1. Y2Pd3Pt3 (Pmmm): r²SCAN unscreened Drude plasma energy 4.85 eV, minimum Drude plasma frequency over polarization directions 4.45 eV, energy of the lowest-lying plasmon 8.55 eV, solar absorptance αs (opaque) 47 %, visible light transmission (VLT) through a 10 nm film 14 %, energy width ΔE of the hyperbolic window 0.00 eV
2. quaternary Heusler MnCoNiSn (F-43m): r²SCAN unscreened Drude plasma energy 5.83 eV, energy of the lowest-lying plasmon 14.56 eV, solar absorptance αs (opaque) 48 %, visible light transmission (VLT) through a 10 nm film 33 %, mean imaginary part of the interband dielectric function from 800 to 2500 nm 3.9
3. Ti6IrC4 (Cmcm): r²SCAN unscreened Drude plasma energy 2.23 eV, minimum Drude plasma frequency over polarization directions 1.89 eV, energy of the lowest-lying plasmon 11.71 eV, solar absorptance αs (opaque) 45 %, visible light transmission (VLT) through a 10 nm film 23 %, energy width ΔE of the hyperbolic window 0.00 eV
4. CoRhPt6 (P4/mmm): r²SCAN unscreened Drude plasma energy 6.11 eV, minimum Drude plasma frequency over polarization directions 5.67 eV, LSPR quality factor −ε′/ε″ (λ = 633 nm) 0.65, solar absorptance αs (opaque) 25 %, visible light transmission (VLT) through a 10 nm film 15 %, energy width ΔE of the hyperbolic window 0.00 eV
5. CaNi4Cu (F-43m): r²SCAN unscreened Drude plasma energy 3.56 eV, energy of the lowest-lying plasmon 9.55 eV, LSPR quality factor −ε′/ε″ (λ = 633 nm) 0.28, solar absorptance αs (opaque) 36 %, visible light transmission (VLT) through a 10 nm film 22 %, mean imaginary part of the interband dielectric function from 800 to 2500 nm 47
6. Ag2In8Ga3 (Cmmm): r²SCAN unscreened Drude plasma energy 6.07 eV, minimum Drude plasma frequency over polarization directions 5.80 eV, energy of the lowest-lying plasmon 11.19 eV, LSPR quality factor −ε′/ε″ (λ = 633 nm) 1.6, solar absorptance αs (opaque) 15 %, visible light transmission (VLT) through a 10 nm film 14 %
7. CaMg2Au4 (I4/mmm): r²SCAN unscreened Drude plasma energy 5.54 eV, minimum Drude plasma frequency over polarization directions 5.29 eV, energy of the lowest-lying plasmon 8.42 eV, LSPR quality factor −ε′/ε″ (λ = 633 nm) 0.21, solar absorptance αs (opaque) 32 %, visible light transmission (VLT) through a 10 nm film 21 %
8. Ca2RhIr3As4 (P-4m2): r²SCAN unscreened Drude plasma energy 3.63 eV, minimum Drude plasma frequency over polarization directions 1.56 eV, energy of the lowest-lying plasmon 19.75 eV, LSPR quality factor −ε′/ε″ (λ = 633 nm) 0.33, solar absorptance αs (opaque) 45 %, visible light transmission (VLT) through a 10 nm film 36 %
9. In8Sn2Bi (C2/m): r²SCAN unscreened Drude plasma energy 6.19 eV, minimum Drude plasma frequency over polarization directions 5.26 eV, energy of the lowest-lying plasmon 11.28 eV, LSPR quality factor −ε′/ε″ (λ = 633 nm) 1.6, solar absorptance αs (opaque) 15 %, visible light transmission (VLT) through a 10 nm film 14 %
10. YSc2ZrS4 (P2/m): r²SCAN unscreened Drude plasma energy 5.80 eV, minimum Drude plasma frequency over polarization directions 5.36 eV, energy of the lowest-lying plasmon 3.16 eV, extent of the optically clear region above the plasmon energy 0.00 eV, LSPR quality factor −ε′/ε″ (λ = 633 nm) 2.9, solar absorptance αs (opaque) 22 %
11. LaAg3Zn2 (Cmcm): r²SCAN unscreened Drude plasma energy 3.62 eV, minimum Drude plasma frequency over polarization directions 3.28 eV, energy of the lowest-lying plasmon 9.79 eV, LSPR quality factor −ε′/ε″ (λ = 633 nm) 0.50, solar absorptance αs (opaque) 34 %, visible light transmission (VLT) through a 10 nm film 27 %
12. Fe3Ni2Pd2 (Cmmm): r²SCAN unscreened Drude plasma energy 5.86 eV, minimum Drude plasma frequency over polarization directions 4.97 eV, LSPR quality factor −ε′/ε″ (λ = 633 nm) 0.29, solar absorptance αs (opaque) 34 %, visible light transmission (VLT) through a 10 nm film 18 %, energy width ΔE of the hyperbolic window 0.00 eV
13. BaGa4 (I4/mmm): r²SCAN unscreened Drude plasma energy 4.80 eV, minimum Drude plasma frequency over polarization directions 3.56 eV, energy of the lowest-lying plasmon 12.13 eV, solar absorptance αs (opaque) 38 %, visible light transmission (VLT) through a 10 nm film 17 %, energy width ΔE of the hyperbolic window 0.00 eV
14. Sr2NiIr3As4 (P-4m2): r²SCAN unscreened Drude plasma energy 3.92 eV, minimum Drude plasma frequency over polarization directions 2.37 eV, energy of the lowest-lying plasmon 16.91 eV, LSPR quality factor −ε′/ε″ (λ = 633 nm) 0.36, solar absorptance αs (opaque) 43 %, visible light transmission (VLT) through a 10 nm film 42 %
15. YAu2Ga2 (I4/mmm): r²SCAN unscreened Drude plasma energy 6.12 eV, minimum Drude plasma frequency over polarization directions 5.74 eV, energy of the lowest-lying plasmon 13.56 eV, LSPR quality factor −ε′/ε″ (λ = 633 nm) 0.55, solar absorptance αs (opaque) 35 %, visible light transmission (VLT) through a 10 nm film 38 %
16. SrAu2Ga (Pnma): r²SCAN unscreened Drude plasma energy 3.14 eV, minimum Drude plasma frequency over polarization directions 2.07 eV, energy of the lowest-lying plasmon 11.04 eV, LSPR quality factor −ε′/ε″ (λ = 633 nm) 0.25, solar absorptance αs (opaque) 39 %, visible light transmission (VLT) through a 10 nm film 28 %
17. Ni7GaSi2 (I4/mmm): r²SCAN unscreened Drude plasma energy 3.60 eV, minimum Drude plasma frequency over polarization directions 3.41 eV, energy of the lowest-lying plasmon 18.18 eV, LSPR quality factor −ε′/ε″ (λ = 633 nm) 0.56, solar absorptance αs (opaque) 36 %, visible light transmission (VLT) through a 10 nm film 29 %
18. La2YMg3 (P4/mmm): r²SCAN unscreened Drude plasma energy 2.81 eV, energy of the lowest-lying plasmon 10.64 eV, LSPR quality factor −ε′/ε″ (λ = 633 nm) 0.47, solar absorptance αs (opaque) 39 %, visible light transmission (VLT) through a 10 nm film 30 %, energy width ΔE of the hyperbolic window 0.00 eV
19. ScTiMo2C3 (Cm): r²SCAN unscreened Drude plasma energy 3.39 eV, minimum Drude plasma frequency over polarization directions 3.14 eV, energy of the lowest-lying plasmon 19.70 eV, solar absorptance αs (opaque) 46 %, visible light transmission (VLT) through a 10 nm film 24 %, energy width ΔE of the hyperbolic window 0.00 eV
20. Y2GaSi2 (C2/m): r²SCAN unscreened Drude plasma energy 2.88 eV, minimum Drude plasma frequency over polarization directions 2.50 eV, energy of the lowest-lying plasmon 15.03 eV, solar absorptance αs (opaque) 47 %, visible light transmission (VLT) through a 10 nm film 25 %, energy width ΔE of the hyperbolic window 0.00 eV
21. AgPtTe4 (P2/m): r2SCAN+rVV10 unscreened Drude plasma energy 4.09 eV, minimum Drude plasma frequency over polarization directions 3.31 eV, energy of the lowest-lying plasmon 17.56 eV, LSPR quality factor −ε′/ε″ (λ = 633 nm) 0.37, solar absorptance αs (opaque) 33 %, visible light transmission (VLT) through a 10 nm film 19 %
22. Y8Pt3Te4S (R-3m): r2SCAN+rVV10 unscreened Drude plasma energy 2.09 eV, minimum Drude plasma frequency over polarization directions 1.79 eV, energy of the lowest-lying plasmon 14.68 eV, solar absorptance αs (opaque) 60 %, visible light transmission (VLT) through a 10 nm film 59 %, energy width ΔE of the hyperbolic window 0.00 eV
23. Sr7Au3 (P63mc): r²SCAN unscreened Drude plasma energy 1.84 eV, energy of the lowest-lying plasmon 3.79 eV, extent of the optically clear region above the plasmon energy 0.00 eV, LSPR quality factor −ε′/ε″ (λ = 633 nm) 0.94, solar absorptance αs (opaque) 34 %, visible light transmission (VLT) through a 10 nm film 49 %
24. MgRh4Se8 (F-43m): r²SCAN unscreened Drude plasma energy 1.60 eV, energy of the lowest-lying plasmon 19.93 eV, solar absorptance αs (opaque) 60 %, visible light transmission (VLT) through a 10 nm film 30 %, mean imaginary part of the interband dielectric function from 800 to 2500 nm 9.7